First-principles data

Within rigid-ion Morse (force field), GeSi2O6 in C2, no. 5 is found to have a conventional cell volume (Z = 2) of 247.4 Å³.
zincblende boron nitride was studied in revTPSS, where its conventional cell volume equals 47.41 Å³ and its number of formula units Z equals 4.
W2IrCo in I4/mmm, no. 139 was studied in DFT (LDA), where its conventional cell volume equals 109.0 Å³ and its number of formula units Z equals 2.
Sn3BiSbSe6 in P312 was studied in HSEsol+SOC, where its conventional cell volume (Z = 1) equals 310.1 Å³.
Ag2HgSiSeTe3 in Cm, no. 8 was studied in DFT (r2SCAN), where its conventional cell volume (16 atoms) equals 481.6 Å³.
Within DFT (r2SCAN), PbTcO3 in P31c, no. 159 is found to have a conventional cell volume of 272.8 Å³ and a number of atoms in the cell of 20.
In7P6Sb in R3m, no. 160 was studied in PET-OMat-S (machine-learned potential), where its conventional cell volume (hexagonal axes, Z = 3) equals 1165 Å³ and its volume per atom equals 27.73 Å³.
Within HSE12s, orthorhombic chromium monoboride is found to have a conventional cell volume (Z = 4) of 63.71 Å³.
MnRuBi4 in P2/m, no. 10 was studied in MACE-MPA-0 (machine-learned potential) (remark: not the ground state), where its conventional cell volume equals 152.9 Å³ and its number of atoms in the cell equals 6.
GaRhF6 in P21/c was studied in DFT (r2SCAN), where its conventional cell volume equals 556.8 Å³ and its number of atoms in the cell equals 48.
Within DFT (PBEsol), TiTaCo6 in Pmm2, no. 25 is found to have a conventional cell volume (8 atoms) of 91.82 Å³.
yttrium oxycarbonate in Ama2, no. 40 was studied in DFT (r2SCAN), where its conventional cell volume equals 387.8 Å³ and its number of formula units Z equals 4.
Fe2CoNi in Cmcm, no. 63 was studied in DFT (PBE), where its conventional cell volume (16 atoms) equals 185.0 Å³ and its volume per atom equals 11.56 Å³.
Ti3ZrO8 in P-42m, no. 111 was studied in DFT (PBEsol), where its conventional cell volume equals 120.3 Å³, its number of formula units Z equals 1 and its volume per atom equals 10.02 Å³.
Within DFT (PBEsol), Au2Ni3Sn2 in R-3m is found to have a conventional cell volume (hexagonal axes, 21 atoms) of 324.1 Å³ and a volume per atom of 15.43 Å³.
ordered Cd0.5Hg1.5PbS1.5Se1.5 in P31m, no. 157 was studied in PET-OMat-S (machine-learned potential), where its conventional cell volume equals 381.7 Å³, its number of atoms in the cell equals 12 and its volume per atom equals 31.81 Å³.
Fr2CuAgS3O in Cm, no. 8 was studied in PET-MAD-S 1.6 (machine-learned potential) (remark: doubtful: it relaxed to a cell whose proportions differ from the given one's by over 8%), where its conventional cell volume equals 540.1 Å³ and its number of atoms in the cell equals 16.
PbPo in P63/mmc was studied in r2SCAN+rVV10, where its conventional cell volume equals 146.8 Å³ and its number of formula units Z equals 2.
Ti5MoCo4 in P4/mmm, no. 123 was studied in EAM (force field), where its conventional cell volume (10 atoms) equals 147.4 Å³.
Within DFT (r2SCAN), Ba2Y2Sn2O in I4/mmm, no. 139 is found to have a conventional cell volume (14 atoms) of 427.4 Å³.
Within vdW-DF-cx, Ir4N in Pm-3m, no. 221 is found to have a conventional cell volume of 66.22 Å³ and a number of atoms in the cell of 5.
HfTi2AlB in P4/mmm, no. 123 was studied in MS-B86bl, where its conventional cell volume (Z = 1) equals 83.37 Å³.
Within r2SCAN+rVV10, La3Ag2NiGa2Sn in Amm2, no. 38 is found to have a conventional cell volume of 410.6 Å³ and a number of formula units Z of 2.
Within DFT (r2SCAN), InAl4N2P3 in R3m is found to have a conventional cell volume (hexagonal axes, Z = 3) of 517.5 Å³.
CsIBr in Cm, no. 8 was studied in DFT (r2SCAN), where its conventional cell volume equals 1270 Å³ and its number of formula units Z equals 8.
Within r2SCAN+rVV10, LiNiBi in Pnma, no. 62 is found to have a conventional cell volume (Z = 4) of 218.4 Å³.
Ge5Si8C in R3m, no. 160 was studied in DFT (PBEsol), where its conventional cell volume (hexagonal axes, 42 atoms) equals 821.4 Å³.
Within SevenNet-l3i5 (machine-learned potential), ordered FeAl1.5Ga0.5 in Fd-3m, no. 227 is found to have a conventional cell volume (96 atoms) of 1307 Å³ and a volume per atom of 13.61 Å³.
Within SevenNet-l3i5 (machine-learned potential), Pb2ZrSnO6 in Fm-3m is found to have a conventional cell volume of 578.6 Å³, a number of formula units Z of 4 and a volume per atom of 14.47 Å³.
Within MACE-MPA-0 (machine-learned potential), NbWAl in Fmm2, no. 42 is found to have a conventional cell volume of 589.5 Å³, a number of formula units Z of 12 and a volume per atom of 16.37 Å³.
HfTiNi4 in F-43m was studied in HSE12s, where its conventional cell volume equals 307.7 Å³ and its number of formula units Z equals 4.
LiNbNCl in P-6m2, no. 187 was studied in PET-OMat-S (machine-learned potential), where its conventional cell volume equals 108.5 Å³ and its number of formula units Z equals 2.